Computed values

* Hf3Si2(111) on an AlN(10-10) substrate: r2SCAN+rVV10 with HSE06 band edges (remark: this method failed a lab check: a barrier's change between two metals on one substrate) electron injection barrier 2.11 eV, hole injection barrier 3.53 eV
* VIr/ZnO(000-1) interface: r2SCAN with HSE06 band edges (remark: this method failed its lab check) electron injection barrier 0.18 eV, hole injection barrier 2.32 eV
* Al2SiO5(001)/Pt(001) interface: r2SCAN+rVV10 with HSE06 band edges electron injection barrier 4.15 eV
* Ti2CCl2 contact to 1L-GaS: r2SCAN+rVV10 with HSE06 band edges (remark: this method failed a lab check: a barrier's change between two contacts, against spectra) electron injection barrier 1.044 eV, hole injection barrier 2.23 eV
* CoPt(001) on a MoO3(100) substrate: r2SCAN+rVV10 with HSE06 band edges (remark: this method failed a lab check: a barrier's change between two metals on one substrate) electron injection barrier 0.24 eV, hole injection barrier 2.96 eV
* V2C/GaAs(100) interface: r2SCAN with HSE06 band edges (remark: this method failed its lab check) electron injection barrier 0.50 eV, hole injection barrier 0.72 eV
* Nb on CdSe(000-1): r2SCAN with HSE06 band edges (remark: this method failed a lab check: a barrier's change between two contacts on one III–V crystal; this method failed a lab check: a barrier's change between two nitrides or other such compounds on Si or Ge) electron injection barrier 0.04 eV, hole injection barrier 1.37 eV
* BaO-terminated BaSnO3(001)/Ir(111) interface: r2SCAN+rVV10 with HSE06 band edges (remark: the interface didn't stay intact) electron injection barrier 0.15 eV